Calculated properties

r2SCAN gives O6 Pd1 Rh1 Te1 in P-31c, trigonal a resistivity times mean free path along worst axis of 174 ×10⁻¹⁶ Ω m².
HSE06 with spin–orbit coupling predicts that electrons as charge carriers in As2 O8 Sc1 Y1 in I-4m2, tetragonal has a Seebeck coefficient at 300 K (doping 1e+18 per cm³) of -412 μV/K, a Seebeck coefficient at 300 K (doping 1e+19 per cm³) of -221 μV/K, a Seebeck coefficient at 300 K (doping 1e+20 per cm³) of -78 μV/K and a Seebeck coefficient at 300 K (doping 1e+21 per cm³) of -43 μV/K.
r2SCAN gives Mn1 Ni2 Pt4 Ta1 in I4/mmm, tetragonal a density of 16.58 g/cm³, a cohesive energy of 5.96 eV/atom and a states at Fermi level of 0.519 per eV per atom.
r2SCAN predicts that O4 Sn1 Ti1 in I-4m2, tetragonal (at 300 K) has a lattice thermal conductivity of 9.2 W/(m K), an isotopically pure lattice thermal conductivity of 9.2 W/(m K), a lattice thermal conductivity in 100 nm grains of 6.7 W/(m K), a lattice thermal diffusivity of 3.8 mm²/s, an isochoric heat capacity of 2.44 MJ/(m³ K) and a heat capacity weighted anharmonic linewidth percent of frequency of 3.0.
AM05 gives Ba1 Na4 P2 in R-3m, rhombohedral a hole mass (harmonic mean over directions) of 0.703 m_e.
r2SCAN+rVV10 gives As2 Ba1 P1 in C2/m, monoclinic (at 300 K) a median free path (heat carriers) of 26 nm, a median speed (heat carriers) of 2.0 km/s and a median lifetime (heat carriers) of 12 ps.
r2SCAN gives Al1 As2 Ga3 P2 in P3m1, trigonal (+2.4% uniaxial strain along [1-100], other dimensions held) (remark: without LO-TO splitting) a highest zone-center phonon frequency of 410 cm⁻¹.
the Boltzmann equation for a metal (r2SCAN, scaled by Ziman's formula, with PBEsol's spin-orbit correction) gives Au3 Cs2 Zn3 in R-3m, rhombohedral (spin-orbit: if heavy) a phonon-limited resistivity at 77 K by Ziman's formula in r2SCAN, with any correction for spin-orbit coupling of 8.17 μΩ cm.
PBEsol gives Ge1 Ni1 O3 in R-3, rhombohedral (R-3 order with 25% unlike pairs) a largest spin moment on one atom of 1.568 μB.
r2SCAN+rVV10 shifted to the HSE06 gap predicts that Be(NO3)2·4H2O in I-42d has an onset of direct absorption at 1 per μm of 5.94 eV, a computed onset above band gap of 0.26 eV, an onset of direct absorption at 10 per μm of 6.89 eV, a direct absorption at 589 nm of 0.00 per μm and an efficiency of an ideal solar cell 0.5 μm thick by direct absorption of 0.0 %.
HSE06 predicts that a neutral Mg-on-La antisite in MgLaPd in P-62m (27-atom cell, from the pure elements) (remark: doubtful: it includes the strain energy of another functional's geometry) has a formation energy of 0.83 eV.
r2SCAN shifted to the HSE06 gap gives TbYCu2O4 in P-3m1 a refractive index at 589 nm (across c) of 2.20 and a refractive index at 589 nm (along c) of 2.02.
MACE-MPA-0 (machine-learned potential) gives Ge2CdS2Te in P-3m1 a bulk modulus of 62 GPa.
r2SCAN predicts that Ca2 Ga2 Sn1 in Cmmm, orthorhombic has a shear modulus of 29.0 GPa, a Young's modulus of 71.4 GPa, a Poisson ratio of 0.23, a density of 4.72 g/cm³, a hydrostatic bulk modulus of 41.9 GPa and a universal anisotropy index of 0.84.
r2SCAN gives Ca2 In3 Ir2 in C2/m, monoclinic a bulk modulus of 82 GPa.
r2SCAN predicts that MgCoSn3 in C2/m has a colour CIELAB (L*) of 82, a colour CIELAB (a*) of 0.00, a colour CIELAB (b*) of -2 and a colour CIELAB (C*) of 2.
r2SCAN gives double perovskite La2CuIrO6 in P-1, triclinic a cohesive energy with spin-orbit coupling of 5.81 eV/atom.
PBEsol+SOC predicts that Fe1 Li1 O6 Ti2 in R3, rhombohedral (remark: not the ground state) has a computed band gap of 0.72 eV.
r2SCAN+rVV10 gives BeSO4·4H2O in I-4c2, tetragonal an electron density of states mass of 0.56 m_e, an effective density of conduction states at 300 K of 1e+19 per cm³, a distance to the next conduction band of 3.09 eV, a hole mass of 6.3 m_e, a hole density of states mass of 9.6 m_e and an effective density of valence states at 300 K of 7.5e+20 per cm³.
r2SCAN with spin–orbit coupling predicts that positive charge carriers (holes) in Al2 Ga1 N3 in Cm, monoclinic has a highest power factor over relaxation time (300 K) of 16 ×10¹⁰ W/(m K² s), a highest power factor over relaxation time (600 K) of 40 ×10¹⁰ W/(m K² s) and a highest power factor over relaxation time (900 K) of 58 ×10¹⁰ W/(m K² s).
r2SCAN+rVV10 predicts that NaGa2I3 in I4/mmm has a nearest neighbours (Na–I) of 3.18 Å and a nearest neighbours (Ga–I) of 3.22 Å.
r2SCAN+rVV10 gives Bi2AsS2 in C2/m a density of 7.17 g/cm³, an energy above competing phases of 15 meV/atom and a cohesive energy of 3.14 eV/atom.
r2SCAN gives Ca3 Ge4 Ir4 in I-43m, cubic an interband ε2 (0.5 eV) of 90, an interband ε2 (0.75 eV) of 30, an interband ε2 (1 eV) of 13, an interband ε2 (1.25 eV) of 23, an interband ε2 (1.5 eV) of 17 and an interband ε2 (2 eV) of 10.
r2SCAN gives LaZn3Si2 in C2/m a volume of 18.4 Å³ per atom.